Calculated properties

4H-CSi, C-C pair (C<sub>Si</sub>–C<sub>Si</sub>) by HSE → spin magnetic moment in the +2 charge state 0 Bohr magnetons, spin magnetic moment in the +1 charge state 1 Bohr magnetons, spin magnetic moment in the 0 charge state 0 Bohr magnetons
romarchite (OSn), Y substituting for Sn by HSE → spin magnetic moment in the +1 charge state 0 Bohr magnetons
AlN, vacancy-Si pair (V<sub>N</sub>–Si<sub>Al</sub>) by HSE (remark: Si_Al–v_N(+4) may not be converged) → spin magnetic moment in the +4 charge state 0 Bohr magnetons
monoclinic ZrO2 [P21/c], vacancy of O next to a vacancy of O by HSE → spin magnetic moment in the +4 charge state 0 Bohr magnetons, spin magnetic moment in the +3 charge state 1 Bohr magnetons, spin magnetic moment in the +1 charge state 1 Bohr magnetons, spin magnetic moment in the 0 charge state 0 Bohr magnetons, spin magnetic moment in the -1 charge state 1 Bohr magnetons
hexagonal La<sub>2</sub>O<sub>3</sub> [P-3m1], Zr-Ge pair (Zr<sub>La</sub>–Ge<sub>La</sub>) by HSE → spin magnetic moment in the +2 charge state 0 Bohr magnetons, spin magnetic moment in the -2 charge state 0 Bohr magnetons
wurtzite GaN [P63mc], F on N's site next to Fe on Ga's site by HSE → spin magnetic moment in the +2 charge state 5 Bohr magnetons, spin magnetic moment in the +1 charge state 4 Bohr magnetons
ordered Hf<sub>0.5</sub>Zr<sub>0.5</sub>O<sub>2</sub> [Pc], Y-W pair (Y<sub>Zr</sub>–W<sub>Hf</sub>), ordered arrangement of the alloy atoms by HSE (remark: some electrons of W_Hf–Y_Zr(-7) may be the host's own; W_Hf–Y_Zr(-7) may not be converged) → spin magnetic moment in the -7 charge state 0 Bohr magnetons
InP, vacancy-Mg pair (V<sub>In</sub>–Mg<sub>In</sub>) by HSE (remark: Mg_In–v_In(0) can rearrange into a lower defect; the host may rearrange around Mg_In–v_In(0); Mg_In–v_In can rearrange into a lower defect) → spin magnetic moment in the 0 charge state 0 Bohr magnetons
C [Fd-3m], Al on C's site next to interstitial C by HSE (remark: Al_C–C_i(+2) has rearranged away from the named sites) → spin magnetic moment in the +2 charge state 1 Bohr magnetons
cubic O<sub>3</sub>Y<sub>2</sub>, H-N pair (H<sub>i</sub>–N<sub>O</sub>) by HSE → spin magnetic moment in the +4 charge state 2 Bohr magnetons, spin magnetic moment in the +3 charge state 1 Bohr magnetons, spin magnetic moment in the 0 charge state 0 Bohr magnetons, spin magnetic moment in the -2 charge state 0 Bohr magnetons
2H-MoS<sub>2</sub> [P6<sub>3</sub>/mmc], H-vacancy pair (H<sub>i</sub>–V<sub>Mo</sub>) by HSE → spin magnetic moment in the 0 charge state 1 Bohr magnetons